DFT results

Crystal  Space group  Method  Remark  Result
As4 P2 Pd6 Sr3  Immm  DFT-r2SCAN  -  energy of formation -0.87 eV/atom
Ag4 Mg3 Sc2  P-3m1  DFT-r2SCAN  -  plasma frequency 4.34 eV; rms Fermi velocity 4.90 ×10⁵ m/s; resistivity times mean free path 13.9 ×10⁻¹⁶ Ω m²; lowest plasma frequency 4.19 eV; highest plasma frequency 4.42 eV; resistivity times mean free path along best axis 13.7 ×10⁻¹⁶ Ω m²
F6 K1 Re1  R-3m  DFT-r2SCAN  -  electron mass (in the ab plane) 7.2 m_e; electron mass (along c) 8.3 m_e
Ba1 Pd2 Zn2  Fddd  DFT-r2SCAN  -  shear modulus 10.0 GPa; Young's modulus 28.0 GPa; Poisson ratio 0.40; density 7.13 g/cm³; hydrostatic bulk modulus 37.1 GPa
Al1 In1 P1 Sb1  P2221  optPBE-vdW  doubtful: the gap is so narrow that the bands may be inverted  mean electron mass 0.05 m_e
I6 O18 Sn1 Sr1  R-3  DFT-r2SCAN  -  computed least direct gap with spin-orbit coupling 3.62 eV
Ni1 Rb2 S4 V1  Fddd  r2SCAN+rVV10  -  volume 25.6 Å³/atom
Na3 Pa1 Pu2 S6  C2/m  DFT-r2SCAN  -  nearest neighbours (Pa–S) 2.76 Å; nearest neighbours (Pu–S) 2.83 Å; nearest neighbours (Na–S) 2.91 Å